With M08-SO, we obtain for MgTlO$_6$I (P312, No. 149) (at 8 GPa) a calculated energy band gap of 5.37 eV.
With DFT-HSE06, we obtain for Al$_2$PuCl$_8$ (C2/c, No. 15) a calculated energy band gap of 2.40 eV.
Calculations on Cs$_2$KCa$_2$Cl$_7$ (I4/mmm, No. 139) with DFT-HSE06 yield a calculated energy band gap of 6.40 eV.
Calculations on K6Te2Se (Immm) with DFT-HSE06 yield a calculated energy band gap of 2.93 eV.
Calculations on VNbCo6 (P-6m2) (on the lattice of VCrCo6) with HISS yield a calculated energy band gap of 0.00 eV.
Calculations on Cs$_3$In$_2$Br$_7$ (I4/mmm, No. 139) with r2SCAN+rVV10 yield a calculated energy band gap of 0.00 eV.
With DFT-HSE06, we obtain for AgGa$_4$Te$_7$ (Pmn2$_1$, No. 31) a calculated energy band gap of 0.47 eV.
With HISS, we obtain for Ti7Ni6 (R-3m) (+1.5% biaxial strain in the (0001) plane) a calculated energy band gap of 0.00 eV.